At the r²SCAN level, FrLiCO3 (space group P2_1/c) shows a mean Bader charge (Fr) of 0.91 e, a mean Bader charge (Li) of 0.90 e, a mean Bader charge (C) of 2.31 e and a mean Bader charge (O) of -1.37 e.
At the r²SCAN level, YSc2Au2 (space group P4/mbm) shows a mean Bader charge (Y) of 1.13 e, a mean Bader charge (Sc) of 1.53 e and a mean Bader charge (Au) of -2.10 e.
At the r²SCAN level, Cs2Mg3F8 (space group C2/m) shows a mean Bader charge (Cs) of 0.92 e, a mean Bader charge (Mg) of 1.79 e and a mean Bader charge (F) of -0.90 e.
At the r2SCAN+U level, Sr2Pb2Cu2RuO8Cl (space group P4/mmm) shows a mean Bader charge (Sr) of 1.65 e, a mean Bader charge (Pb) of 1.32 e, a mean Bader charge (Cu) of 1.16 e, a mean Bader charge (Ru) of 2.14 e, a mean Bader charge (O) of -1.20 e and a mean Bader charge (Cl) of -0.77 e.
According to r²SCAN, YPt2Sn2 (space group P4/nmm) has a mean Bader charge (Y) of 1.81 e, a mean Bader charge (Pt) of -1.41 e and a mean Bader charge (Sn) of 0.50 e.
According to r²SCAN, Sc2O2Se (space group Fddd) has a mean Bader charge (Sc) of 2.02 e, a mean Bader charge (O) of -1.38 e and a mean Bader charge (Se) of -1.28 e.
According to r2SCAN+rVV10, C10H7Cl2NO (space group P-1) has a mean Bader charge (C) of 0.24 e, a mean Bader charge (H) of 0.08 e, a mean Bader charge (O) of -1.16 e, a mean Bader charge (N) of -1.30 e and a mean Bader charge (Cl) of -0.24 e.
At the r²SCAN level, LaCuAuIn (space group F-43m) shows a mean Bader charge (La) of 1.48 e, a mean Bader charge (Cu) of -0.46 e, a mean Bader charge (Au) of -1.11 e and a mean Bader charge (In) of 0.09 e.